Computed values

Crystal & Symmetry & Theory & Result \\
\hline
trigonal Ga$_{3}$P$_{2}$As & P3m1 & PET-MAD-S 1.6 (machine-learned potential) & unit cell volume 126.3 Å³; number of formula units Z 1 \\
tetragonal Ca$_{2}$LaInO & P4/mmm & AM05 & unit cell volume (5 atoms) 118.4 Å³ \\